Calculated properties

PBEsol+DMFT predicts that Ru2IrSi3 [P4/mmm] has a linear specific heat coefficient γ of 7.698 mJ/(mol K²).

first-order quasi-harmonic phonons in HSE06 (with r2SCAN's k-mesh correction) predicts that B20 osmium monosilicide (OsSi) has a mean linear thermal expansivity α$_{V}$/3 at 300 K from HSE06 of 4.1 10⁻⁶/K, a mean linear thermal expansion coefficient from 300 to 1000 K calculated with HSE06 of 4.5 10⁻⁶/K, a mode-averaged Gruneisen parameter ⟨γ⟩ from HSE06 at T = 300 K of 1.12, a (∂P/∂T)_V at 300 K (HSE06) of 2.98 MPa/K, a Reuss bulk modulus B$_{R}$ at 300 K (HSE06) of 242.0 GPa and a constant-pressure heat capacity C$_{p}$ at 300 K (HSE06) of 42.8 J/(mol K).

r2SCAN predicts that hexagonal Fe3 Ge1 Mg2 [P6$_{3}$/mmc, No. 194] has an energy above the hull (EAH) of 146 meV/atom, an E$_{coh}$ of 3.58 eV/atom, a density of states at the Fermi level of 0.49 per eV per atom, a γ$_{band}$ of 6.96 mJ/(mol K²) and a density of 5.32 g/cm³.

PBEsol+DMFT gives triclinic S3 V1 [P$\bar{1}$, No. 2] a linear specific heat coefficient γ of 15.636 mJ/(mol K²).

r2SCAN gives orthorhombic As3 La1 V1 [Pbcm, No. 57] an energy above the hull (EAH) of 70 meV/atom, an E$_{coh}$ of 4.38 eV/atom, a density of states at the Fermi level of 0.36 per eV per atom, a γ$_{band}$ of 4.20 mJ/(mol K²) and a density of 6.56 g/cm³.

r2SCAN+U predicts that cubic Cr3 La1 O12 Ti4 [Im$\bar{3}$, No. 204] has an energy above the hull (EAH) of 29 meV/atom, a density of states at the Fermi level of 0.15 per eV per atom, a γ$_{band}$ of 7.2 mJ/(mol K²) and a density of 5.25 g/cm³.

r2SCAN predicts that hexagonal Al1 Mg5 [P$\bar{6}$2m, No. 189] has an energy above the hull (EAH) of 28 meV/atom, an E$_{coh}$ of 2.00 eV/atom, a density of states at the Fermi level of 0.45 per eV per atom, a γ$_{band}$ of 6.36 mJ/(mol K²) and a density of 1.93 g/cm³.

r2SCAN+DMFT at 600 K with a fixed double counting predicts that ScFeGe [P-62m] (double counting: fixed, bands: r2scan, kelvin: 600) has a magnetic-ion character at the poorer band edge in DMFT, set to 0 if gapless or if a wide band determines the gap of 0.00 % and an electronic heat capacity coefficient by DMFT of 25.8 mJ/(mol K²).

r2SCAN gives monoclinic Ba1 Mg3 Zn1 [P2$_{1}$/m, No. 11] an energy above the hull (EAH) of 62 meV/atom, an E$_{coh}$ of 1.79 eV/atom, a density of states at the Fermi level of 0.60 per eV per atom, a γ$_{band}$ of 7.00 mJ/(mol K²) and a density of 3.24 g/cm³.

r2SCAN+rVV10 gives monoclinic Ge1 Pd1 S2 Te1 [C2/m, No. 12] a heat capacity at constant volume (50 K) of 37.0 J/(mol K), a heat capacity at constant volume (100 K) of 71.5 J/(mol K), a heat capacity at constant volume (200 K) of 103.5 J/(mol K), a heat capacity at constant volume (298 K) of 114.0 J/(mol K), a heat capacity at constant volume (600 K) of 122.0 J/(mol K) and a heat capacity at constant volume (1000 K) of 123.5 J/(mol K).

r2SCAN gives tetragonal Al1 Zr3 [I4/mmm, No. 139] an energy above the hull (EAH) of 34 meV/atom, an E$_{coh}$ of 5.44 eV/atom, a density of states at the Fermi level of 0.94 per eV per atom, a γ$_{band}$ of 8.84 mJ/(mol K²) and a density of 5.89 g/cm³. Experimentally, Al1 Zr3 (Pm-3m) has a density of 5.971 g/cm³ (X-ray density).

PBEsol+DMFT gives hexagonal C2 Cr2 Ru1 Ti1 [P6$_{3}$/mmc, No. 194] a linear specific heat coefficient γ of 14.268 mJ/(mol K²).

r2SCAN+rVV10 predicts that Cu2ScTe3 [C2/m] has an energy above the hull (EAH) of 9 meV/atom, an E$_{coh}$ of 3.97 eV/atom, a density of states at the Fermi level of 0.38 per eV per atom, a γ$_{band}$ of 5.34 mJ/(mol K²), a density of 6.24 g/cm³ and an energy of formation including the spin-orbit interaction of -0.632 eV/atom.

r2SCAN+DMFT at 600 K with a fixed double counting gives TiNiB3 [Cmcm] a magnetic-ion character at the poorer band edge in DMFT, set to 0 if gapless or if a wide band determines the gap of 0.00 % and an electronic heat capacity coefficient by DMFT of 7.30 mJ/(mol K²).

r2SCAN predicts that hexagonal Cu1 In3 Pt2 Y3 [P$\bar{6}$2m, No. 189] has an energy above the hull (EAH) of 0.0 meV/atom, an E$_{coh}$ of 4.82 eV/atom, a density of states at the Fermi level of 0.57 per eV per atom, a γ$_{band}$ of 12.15 mJ/(mol K²), a density of 9.23 g/cm³ and an energy of formation including the spin-orbit interaction of -0.941 eV/atom.

r2SCAN predicts that hexagonal Ba1 Cu2 Mg1 [P6$_{3}$/mmc, No. 194] has an energy above the hull (EAH) of 61 meV/atom, an E$_{coh}$ of 2.92 eV/atom, a density of states at the Fermi level of 0.57 per eV per atom, a γ$_{band}$ of 5.36 mJ/(mol K²) and a density of 4.81 g/cm³.